DFT results

At the DFT (PBE) level, trigonal Y2NbTe2S (#164) shows a volume of the unit cell (6 atoms) of 145.2 Å³.
According to r²SCAN+rVV10, trigonal RbCsZn2P2 (#164) has a unit cell volume of 160.1 Å³ and a number of formula units Z of 1.
At the DFT (PBEsol) level, rhombohedral Zr2Ti2CN3 (#160) shows a unit-cell volume (hexagonal axes) of 258.1 Å³ and a number of atoms in the cell of 24.
At the DFT (r2SCAN) level, hexagonal WV2B6 (#191) shows a volume of the conventional unit cell (Z = 1) of 72.98 Å³.
At the PET-MAD-S 1.6 (machine-learned potential) level, NbMoN2 (P-6m2) shows a cell volume V (8 atoms) of 83.96 Å³.
At the DFT (r2SCAN) level, orthorhombic Zr2TaC3 (#71) shows a unit cell volume of 147.8 Å³ and a number of atoms in the cell of 12.
At the DFT (r2SCAN) level, orthorhombic NaRhIn2 (#63) shows a conventional cell volume of 344.2 Å³, a number of atoms in the cell of 16 and a volume per atom of 21.51 Å³.
At the DFT (PBEsol) level, ZrSn2O6 (P-31m) shows a volume of the conventional unit cell of 110.1 Å³ and a number of formula units Z of 1.
According to DFT (r2SCAN), cubic LiPt2P (#225) has a volume of the conventional unit cell (16 atoms) of 212.6 Å³ and a volume per atom of 13.29 Å³.
At the PET-MAD-S 1.6 (machine-learned potential) level, rhombohedral Zr3VC3N (#160) shows a conventional cell volume (hexagonal axes, Z = 3) of 283.0 Å³ and a volume per atom of 11.79 Å³.
At the DFT (r2SCAN) level, cubic Pr4IrAl (#216) shows a cell volume V of 2775 Å³ and a number of formula units Z of 16.
At the r²SCAN+U level, triclinic LiV3O6 (#1) shows a unit-cell volume of 97.80 Å³, a number of formula units Z of 1 and a volume per atom of 9.780 Å³.
According to revPBE+D3(BJ), monoclinic AlGaPAs (#8) has a unit cell volume of 169.1 Å³ and a number of formula units Z of 2.
According to PET-OMat-S (machine-learned potential), W2B (I4/mcm) has a unit cell volume of 149.2 Å³ and a number of atoms in the cell of 12.
At the PET-OMat-S (machine-learned potential) level, rhombohedral Mg3ZnO4 (#166) shows a unit cell volume (hexagonal axes) of 234.8 Å³, a number of formula units Z of 3 and a volume per atom of 9.783 Å³.
According to DFT (r2SCAN), monoclinic Sr3Ga2P4 (#15) has a conventional cell volume of 898.9 Å³, a number of formula units Z of 4 and a volume per atom of 24.97 Å³.
According to PET-OMat-S (machine-learned potential), orthorhombic K2Mg3GeP4 (#21) has a cell volume V of 505.1 Å³, a number of formula units Z of 2 and a volume per atom of 25.26 Å³.
At the DFT (r2SCAN) level, cubic BaWO3 (#221) shows a unit cell volume of 66.60 Å³ and a number of formula units Z of 1.
According to vdW-DF-cx, orthorhombic Pb4V2O4(Se2O5)(SeO3)4 (#43) has a unit cell volume of 3915 Å³ and a number of formula units Z of 8.
According to DFT (PBE), B2NAs (C2/m) has a unit cell volume (16 atoms) of 181.6 Å³ and a volume per atom of 11.35 Å³.
At the DFT (r2SCAN) level, hexagonal CoPdCu2 (#187) shows a conventional cell volume of 49.76 Å³, a number of formula units Z of 1 and a volume per atom of 12.44 Å³.
According to DFT (r2SCAN), orthorhombic LaInSi (#47) has a unit cell volume (Z = 2) of 153.3 Å³.
At the WC level, orthorhombic W3MoO12 (#25) shows a volume of the unit cell of 222.6 Å³ and a number of formula units Z of 1.
At the DFT (r2SCAN) level, Ni3PtGe4 (P21/m) shows a volume of the conventional unit cell (Z = 2) of 225.6 Å³.
At the MACE-MPA-0 (machine-learned potential) level, tetragonal FeAgCu2 (#119) shows a volume of the conventional unit cell of 109.5 Å³ and a number of formula units Z of 2.
At the r²SCAN+D4 level, orthorhombic GaAl4N5 (#44) shows a unit-cell volume of 210.5 Å³, a number of formula units Z of 2 and a volume per atom of 10.52 Å³.
At the DFT (r2SCAN) level, Cd4Zn2Se5Te (Cm) shows a volume of the conventional unit cell of 666.1 Å³, a number of atoms in the cell of 24 and a volume per atom of 27.75 Å³.
According to DFT (r2SCAN), marcasite-type RuTe2 (Pnnm) has a unit-cell volume (Z = 2) of 138.7 Å³.
According to PBE+D3(BJ), rhombohedral As8Te9 (#166) has a unit cell volume (hexagonal axes, 51 atoms) of 1332 Å³.
At the DFT (PBEsol) level, In2S3 (R-3c) shows a volume of the conventional unit cell (hexagonal axes) of 658.9 Å³, a number of formula units Z of 6 and a volume per atom of 21.96 Å³.
According to DFT (PBEsol), rhombohedral ordered Ge1.5Si1.5N4 (#166) has a volume of the conventional unit cell (hexagonal axes, 42 atoms) of 381.5 Å³.
At the DFT (PBEsol) level, TbPd4Au (F-43m) shows a unit cell volume of 405.2 Å³ and a number of atoms in the cell of 24.